DFT results

Compound  Symmetry  Method  r2SCAN gap without SOC [eV]
Au2TlP  I-42d, tetragonal  r2SCAN meta-GGA  0.42
BaSr2CaSe4  P2/m, monoclinic  r2SCAN meta-GGA  2.47